DFT results

Al5GaAs4Sb2 [P1]; PET-OMat-S+D3(BJ) (machine-learned potential); unit cell volume: 297.2 Å³; number of atoms in the cell: 12
TaAsCl [R3m]; PBE+D3(BJ); unit cell volume (hexagonal axes): 173.7 Å³; number of formula units Z: 3
InCdMgLi [F-43m]; r2SCAN; unit cell volume: 324.2 Å³; number of atoms in the cell: 16; volume per atom: 20.26 Å³
Sc4Y2P2As3Sb [Cm]; PET-OMat-S (machine-learned potential); cell volume V: 533.9 Å³; number of atoms in the cell: 24; volume per atom: 22.25 Å³
PdInCu [P2_1/m]; MACE-MPA-0 (machine-learned potential); unit cell volume: 96.44 Å³; number of formula units Z: 2; volume per atom: 16.07 Å³
ZrSnPo [P4/nmm]; r²SCAN+rVV10; unit-cell volume (6 atoms): 153.1 Å³
Li3PaSn2Se6 [C2/m]; r2SCAN; unit cell volume (24 atoms): 584.6 Å³
PbAg2GeO4 [P-3m1]; r2SCAN; unit cell volume: 122.0 Å³; number of atoms in the cell: 8
HfBiF7 [P4_2nm]; r2SCAN; unit cell volume (Z = 2): 295.7 Å³
V2Cd2O7 [C2/m]; PBE+U; unit cell volume: 327.4 Å³; number of atoms in the cell: 22; volume per atom: 14.88 Å³
TiMgK2Te4 [I-42m]; PET-OMAD-S (machine-learned potential); unit cell volume (Z = 2): 516.6 Å³
MgSnAs2 [R3m]; MACE-MPA-0 (machine-learned potential); unit cell volume (hexagonal axes, 12 atoms): 344.3 Å³